Simulation summary

Within HSE06, zinc monoxide (P6cc, no. 184) is found to have a unit-cell volume (Z = 12) of 353.5 Å³ and a volume per atom of 14.73 Å³.
O8 Si2 Sn1 Ti1 (P3m1, no. 156) was studied in PBEsol, where its unit-cell volume equals 257.2 Å³ and its number of formula units Z equals 1.
NaClO4 (P3121) was studied in PBE, where its unit-cell volume equals 265.0 Å³ and its number of formula units Z equals 3.
Within PBEsol, calcium lanthanum copper selenide (Ca2LaCuSe4) (Cmmm, no. 65) is found to have a unit-cell volume (16 atoms) of 388.1 Å³ and a volume per atom of 24.26 Å³.
lanthanum gold nitride (LaAuN) (P4/nmm, no. 129) was studied in r2SCAN, where its unit-cell volume (Z = 2) equals 110.3 Å³ and its volume per atom equals 18.38 Å³.
Within PBEsol, magnesium cadmium selenide (MgCd4Se5) (I-4, no. 82) is found to have a unit-cell volume of 554.1 Å³ and a number of formula units Z of 2.
Within SG4, hafnium tungsten vanadium carbide (Hf2W3VC6) (P3m1, no. 156) is found to have a unit-cell volume (Z = 1) of 126.7 Å³.
BaMgAg2Au3 (C2) was studied in r2SCAN+SOC, where its unit-cell volume equals 297.2 Å³ and its number of atoms in the cell equals 14.